Formula & Space group & Theory & Remark & Total spin moment per formula unit [μB] \\
\hline
K2CuF4 & Cmce & r2SCAN & - & 1.00 \\
Cu2Mg7S8 & P-3m1 & r2SCAN & - & 0.00 \\
In$_{2}$Ir$_{3}$Zn & No. 164 & PBEsol & - & 0.00 \\
NbPV & No. 62 & PBE & - & 0.00 \\
CrFeO$_{8}$Rb$_{4}$ & No. 11 & r2SCANh & the magnetic order is undecided & 2.00 \\
Pd$_{9}$TaV$_{2}$ & No. 164 & BLYP & another spin order may be lower & 3.71 \\
Tl3HgNi4O14 & R-3m & r2SCAN & - & 0.00 \\
europium cadmium phosphide (EuCd$_2$P$_2$) & P$\bar{3}$m1, trigonal & r2SCAN & - & 7.0 \\
europium nickel nitride (EuNi$_3$N$_3$) & R$\bar{3}$, rhombohedral & r2SCAN & the magnetic order is undecided & 3.6 \\
Ge$_{2}$O$_{6}$Tc & No. 58 & HSE06 & - & 0.00 \\
CsTiO2 & I-42d & r2SCAN+U & - & 0.00 \\
BaCoN & No. 62 & r2SCAN & - & 0.00 \\